Calculated properties

Ba3Sb2S7 (C2/c), interstitial H atom | DD-RSH-CAM | (-/+) charge transition level above the VBM: 1.75 eV | (-/+) charge transition level below the CBM: 1.54 eV